First-principles data

Q: What does r2SCAN+rVV10 with HSE06 band edges give for an In(i) center in ordered In0.75Al0.25Sb (I-42m) (remark: further charges may be stable)?
A: The donor level (1+/0) above E_v is 0.83 eV and the donor level (1+/0) below E_c is 0.00 eV.

Q: What does PBE0 give for a Sc(Hf)-Sc(Hf) pair in ordered Hf0.5Zr0.5O2 (Pc) (ordered mixed crystal) (remark: the host may rearrange around Sc_Hf–Sc_Hf(+1))?
A: The donor level (1+/0) above E_v is 0.90 eV.